Simulation summary

formula	space group	functional	result
tin silicide Sn5Si	Cmc21, #36	PET-OMat-S (machine-learned potential)	unit cell volume 880.6 Å³; number of formula units Z 4
ordered Mg0.125Zn0.875Te	I-42m, #121	PET-OMat-S+D3(BJ) (machine-learned potential)	unit-cell volume (32 atoms) 921.0 Å³; volume per atom 28.78 Å³
calcium magnesium rubidium fluoride CaMgRb2F6	Fm-3m, #225	PBE+D3	cell volume (Z = 4) 639.3 Å³
beryllium mercury sulfide BeHgS2	Cm, #8	DFT (r2SCAN)	unit-cell volume 309.1 Å³; number of atoms in the cell 16; volume per atom 19.32 Å³
lithium thallium bromide LiTlBr4	I-4, #82	r2SCAN+rVV10	cell volume 376.0 Å³; number of atoms in the cell 12
UCoAs2	P4/nmm	DFT-PBEsol	unit cell volume (Z = 2) 134.9 Å³
intermetallic Zr6Ti4ZnAg	I4/mmm, #139	r2SCAN+rVV10	unit cell volume (Z = 2) 475.2 Å³
intermetallic NbCuCo4	F-43m, #216	DFT (r2SCAN)	unit cell volume (24 atoms) 291.7 Å³